[r2SCAN] TlPuSbO6 (Cm): volume = 17.3 Å³/atom
[r2SCAN] copper molybdate (CuMoO4) (P-1): phonon cutoff frequency = 989 cm^-1, maximum longitudinal phonon frequency at the Gamma point = 987 cm^-1, average phonon frequency = 384 cm^-1, Debye temperature from the mean phonon frequency = 736 K, width of the widest forbidden frequency range between phonon bands = 41 cm^-1, zero-point energy = 71.3 meV atom⁻¹
[r2SCAN] CsMgScF6 (Imma): bulk modulus divided by modulus of rigidity = 1.55, longitudinal elastic wave velocity (vl) = 5.12 km/s, transverse wave speed cT = 3.01 km/s, average elastic wave velocity vm = 3.34 km/s, TD = 392 K, glass limit of κ_lat = 0.96 W m-1 K-1
[PBEsol] Ag2C3S3 (P-1), lattice parameters set to Cu2C3S3 values: average nearest-neighbor distance = 1.764 Å, avg. 1NN shell distance (Ag site) = 2.400 Å